compound	space group	system	theory	remark	result	lab value
orthorhombic ZnC4N4H2S6	Pbcn, No. 60	-	r2SCAN+rVV10	-	energy above the ground-state hull 253 meV/atom; cohesion energy 4.34 eV/atom; mass density 2.19 g/cm3	-
orthorhombic FrCoAmSe3	Cmcm, No. 63	-	r2SCAN+rVV10	-	E_f -1.27 eV/atom	-
C13H17ClN2O	P-1	-	r2SCAN+rVV10	-	calculated smallest direct gap 3.99 eV	-
AgAlTe2	I-42d	-	GW (G₀W₀@r2SCAN)	-	calculated smallest direct gap 2.31 eV; Z_VBM 0.78; renormalisation factor Z at the conduction-band minimum 0.80; calculated E_gap with SO coupling 2.16 eV; calculated smallest same-k valence-to-conduction gap with SOC 2.16 eV	band gap 2.27 eV (chalcopyrite, direct), band gap 2.27 eV (chalcopyrite, 300 K)
LaNbNi10	Pmmm	-	r2SCAN	-	magnetization M 0.25 Bohr magnetons per atom	-
orthorhombic Eu3Bi4S9	Pnma, No. 62	-	r2SCAN+rVV10	-	Eu 5d partial density of states at the Fermi level per eV per Eu atom 0.025; Eu 4f partial density of states at the Fermi level per eV per Eu atom 3.10; Bi 6s partial density of states at the Fermi level per eV per Bi atom 0.002; Bi 6p partial density of states at the Fermi level per eV per Bi atom 0.045; S 3p partial density of states at the Fermi level per eV per S atom 0.020	-
cubic Ba2PbUO6	Fm-3m, No. 225	-	r2SCAN + SOC	The undoped crystal's own electrons and holes change the coefficient by 10 μV/K or more up to 10¹⁸ per cm³ at 900 K, and the second set's often at heavier doping and lower temperature too. Those values hang on the gap, and on giving electrons and holes the same relaxation time. r2SCAN usually makes a gap too narrow. HSE06 gives these bands a gap of 2.46 eV	intrinsic Seebeck coefficient at 600 K 1010 μV K⁻¹; intrinsic Seebeck coefficient at 900 K 705 μV K⁻¹	-
orthorhombic Y6CoAl2	Imm2, No. 44	-	r2SCAN	-	Al local moment -0.08 μ_B	-
monoclinic Ca2RuSbO6	P21/c, No. 14	T = 300 K	r2SCAN	-	Λ_median of heat-carrying phonons 34 nm; median heat-carrier speed 3.5 km s⁻¹; median τ of heat-carrying phonons 8.2 ps	-
orthorhombic Li2CdGeS4	Pmn21, No. 31	-	HSE06	-	electronic dielectric constant 4.39; real part of the refractive index 2.10; birefringence magnitude 0.107; electronic zero-frequency reflectivity R(0) 0.125; optical polarizability 21.6 Å³ per formula unit	-
monoclinic MgSnP2O8	C2/m, No. 12	-0.5% isotropic strain within the (010) plane	PBEsol	-	atomic volume 11.4 Å³/atom	-
orthorhombic BaCaGa3	Cmcm, No. 63	-	r2SCAN	-	bare Drude plasma energy 2.66 eV; minimum unscreened plasma energy over polarizations 1.93 eV; lowest plasmon energy 10.74 eV; negative of the ratio of the real to the imaginary part of the permittivity at 633 nm 0.06; α_s (opaque sample) 52 %; visible light transmittance of a 10 nm film 37 %	-
amorphous Si30Ge20Se31Te19	-	-	r2SCAN+rVV10	a learned potential made the glass; its conductivities tend to be high	minimum thermal conductivity at room temperature (Cahill-Pohl model) 0.35 W/m·K; Cahill-Pohl minimum thermal conductivity at high temperature 0.36 W/m·K; v_L 2.90 km s⁻¹; transverse sound speed c_T 1.63 km s⁻¹	-
orthorhombic BiV3O9(010)	C2221, No. 20	outermost layer 2 O, subsurface 2 V	r2SCAN	-	surface formation energy 0.20 J/m²	-
monoclinic AgZnInTe3	Cm, No. 8	Li_Zn center	r2SCAN+rVV10 with HSE06 band edges	-	charge-state transition level (0/-) referenced to the VBM 0.03 eV; charge-state transition level (0/-) under the CBM 0.99 eV	-
orthorhombic RbCmSiS4	Pnma, No. 62	-	r2SCAN+rVV10	-	total magnetic moment 0.00 μB per formula unit	-
cubic Tl2TiBr6	Fm-3m, No. 225	-	r2SCAN+rVV10	-	calculated E_gap 1.61 eV	-
rhombohedral RbTlSe	R3m, No. 160	with the lattice vectors of RbTlS	r2SCAN+D3(BJ)-ATM	-	softest optical mode frequency at q = 0 (negative if unstable) 73.64 cm-1; mean clamped-ion dielectric constant 5.714; zero-frequency electronic refractive index (directional average) 2.390	-
rhombohedral Li2YNpO6	R-3, No. 148	-	r2SCAN	-	energy above the ground-state hull 62 meV/atom; cohesion energy 5.74 eV/atom; mass density 5.79 g/cm3; energy of formation including the spin-orbit interaction -2.915 eV/atom	-
monoclinic Ba2RhZn	P21/m, No. 11	-	r2SCAN	-	bare Drude plasma energy 2.65 eV; minimum unscreened plasma energy over polarizations 2.21 eV; lowest plasmon energy 6.53 eV; α_s (opaque sample) 49 %; visible light transmittance of a 10 nm film 31 %; spectral width of the hyperbolic regime 0.00 eV	-
orthorhombic KSn2I4Br	Cmcm, No. 63	-	r2SCAN	-	ε_elec from r2SCAN 5.53	-
cubic ZnBe3Se4	P-43m, No. 215	Se_i center	r2SCAN with HSE06 band edges	further charges may be stable	charge-state transition level (2+/0) referenced to the VBM 0.53 eV; charge-state transition level (2+/0) under the CBM 3.03 eV; charge-state transition level (0/2-) referenced to the VBM 3.10 eV; charge-state transition level (0/2-) under the CBM 0.46 eV	-
(NO)(BF4)	P212121	-	HSE06	-	calculated E_gap 5.09 eV	-
orthorhombic CoZnGa4	Ibam, No. 72	-	r2SCAN	-	interband ε_2 at 3 eV 21; interband ε_2 at 5 eV 7.4	-